First-principles data

Na3BiFe2O6 (C2/m) by PBE+U => unit cell volume 300.5 Å³, number of formula units Z 2
KC8 (P6/mmm) by r²SCAN => unit cell volume (Z = 1) 113.3 Å³, volume per atom 12.59 Å³
monoclinic (C6H8N4)Cl2 (C2/m) by r²SCAN+rVV10 => cell volume V 439.2 Å³, number of formula units Z 2
monoclinic K4AgAuAs2 (C2/m) by PBEsol => volume of the unit cell 460.9 Å³, number of formula units Z 2
La3FeAl2O9 (P4/mmm) by PBEsol => unit cell volume (Z = 1) 162.1 Å³
monoclinic OsNi2GaO6 (P2_1/c) by PBE+U => volume of the unit cell 205.8 Å³, number of formula units Z 2, volume per atom 10.29 Å³
tetragonal Mg3HfPd4 (P4/mmm) by HSEsol => volume of the unit cell (Z = 1) 130.0 Å³
Ag7Cu3 (P4/mmm) by PBEsol => cell volume V (10 atoms) 150.7 Å³